C9H18N4O6 [P1]
functional: r2SCAN+rVV10
volume of the conventional unit cell (Z = 1): 307.1 Å³

InAl2Sb3 [I-4m2]
functional: MACE-MPA-0 (machine-learned potential)
volume of the conventional unit cell (12 atoms): 381.8 Å³

Au5Se [P-62m]
functional: DFT (PBEsol)
volume of the conventional unit cell (Z = 1): 104.8 Å³
volume per atom: 17.46 Å³

muriate of potash
functional: r2SCAN+rVV10
volume of the conventional unit cell: 242.4 Å³
number of atoms in the cell: 8

N-phase sodium metaniobate
functional: DFT (PBEsol)
volume of the conventional unit cell (hexagonal axes, 30 atoms): 363.0 Å³
volume per atom: 12.10 Å³

TaNbCo2P2 [Pmn21]
functional: DFT (PBEsol)
volume of the conventional unit cell: 148.6 Å³
number of formula units Z: 2

CdZnS2 [P-4m2]
functional: DFT (PBEsol)
volume of the conventional unit cell: 87.24 Å³
number of formula units Z: 1

BaSiCl4F2 [I4/mmm]
functional: AM05
volume of the conventional unit cell: 474.2 Å³
number of formula units Z: 2

ordered Zn0.5Cd0.5O [P-4m2]
functional: DFT (PBEsol)
volume of the conventional unit cell (4 atoms): 55.57 Å³
volume per atom: 13.89 Å³

elpasolite caesium silver bismuth bromide
functional: revPBE+D3
volume of the conventional unit cell: 1467 Å³
number of atoms in the cell: 40
volume per atom: 36.68 Å³

MgNi2Zn [Fm-3m]
functional: PET-OMat-S (machine-learned potential)
volume of the conventional unit cell (16 atoms): 205.2 Å³

ordered LaRh2Sn0.5Ge1.5 [P-4m2]
functional: DFT (r2SCAN)
volume of the conventional unit cell: 193.2 Å³
number of atoms in the cell: 10

AsS5Br [P1]
functional: r2SCAN+rVV10
volume of the conventional unit cell (Z = 1): 186.3 Å³

Ag2BrI [P4mm]
functional: GFN1-xTB (tight binding)
volume of the conventional unit cell: 117.4 Å³
number of formula units Z: 1

ordered In0.75Ga0.25P [Cm]
functional: DFT (PBEsol)
volume of the conventional unit cell (16 atoms): 383.9 Å³

Bi3O2S3 [I4/mmm]
functional: r2SCAN+rVV10
volume of the conventional unit cell (Z = 4): 657.3 Å³

PtGeSeTe [P4/mmm]
functional: DFT (r2SCAN)
volume of the conventional unit cell (4 atoms): 85.22 Å³

aluminum orthotantalate [P-4m2]
functional: SevenNet-l3i5 (machine-learned potential)
volume of the conventional unit cell: 60.36 Å³
number of atoms in the cell: 6

Li2CdGe [Fm-3m]
functional: rVV10
volume of the conventional unit cell (16 atoms): 270.1 Å³

YRhGe [Pnma]
functional: DFT (r2SCAN)
volume of the conventional unit cell (12 atoms): 224.4 Å³
volume per atom: 18.70 Å³

TbPd3Au2 [Cmmm]
functional: DFT (r2SCAN)
volume of the conventional unit cell: 208.0 Å³
number of atoms in the cell: 12

pyrophanite (manganese metatitanate)
functional: DFT (PBEsol)
remark: not the ground state
volume of the conventional unit cell (hexagonal axes): 316.5 Å³
number of atoms in the cell: 30

YAgO2 [R-3m]
functional: mBEEF
volume of the conventional unit cell (hexagonal axes, Z = 3): 200.0 Å³

ZrNi5 [P6/mmm]
functional: DFT (PBE)
volume of the conventional unit cell (Z = 1): 77.22 Å³